First-principles data

Formula  Space group  Functional  Result
triclinic MgMn2NbO6  P1, triclinic  r2SCAN+rVV10  unit cell volume 108.1 Å³; number of formula units Z 1
rhombohedral IrAgCd4In2  R3m, rhombohedral  GGA-PBEsol  unit cell volume (hexagonal axes) 456.2 Å³; number of formula units Z 3; volume per atom 19.01 Å³
TaZrTi2Si4  Pmmm  GGA-PBEsol  volume of the conventional unit cell 122.9 Å³; number of formula units Z 1; volume per atom 15.36 Å³
monoclinic La2Al7  C2/m, monoclinic  r²SCAN  volume of the unit cell (Z = 2) 382.7 Å³
Ta2RuAu  I4/mmm  r²SCAN  cell volume 130.2 Å³; number of atoms in the cell 8; volume per atom 16.28 Å³
monoclinic InAl5N6  Cm, monoclinic  GGA-PBE  volume of the unit cell (Z = 2) 274.5 Å³
monoclinic C2N4S2  P2_1/c, monoclinic  r2SCAN+D4  conventional cell volume (16 atoms) 262.9 Å³
Sc2InSe  P63/mmc  r2SCAN+rVV10  unit-cell volume (Z = 2) 178.9 Å³